monoclinic Nb5Te8 [C2/m]
functional: r²SCAN+rVV10
distance to the convex hull: 22 meV/atom
atomization energy per atom: 4.68 eV per atom
D(E_F): 0.34 per eV per atom
Sommerfeld constant without mass enhancement: 10.3 mJ/(mol K²)
density ρ: 7.31 g/cm3
heat of formation with spin-orbit effects included: -0.527 eV per atom

tetragonal Cu3SnO4 [I-42m]
functional: r²SCAN+U
distance to the convex hull: 272 meV/atom
D(E_F): 0.19 per eV per atom
Sommerfeld constant without mass enhancement: 3.60 mJ/(mol K²)
density ρ: 6.06 g/cm3
heat of formation with spin-orbit effects included: -0.882 eV per atom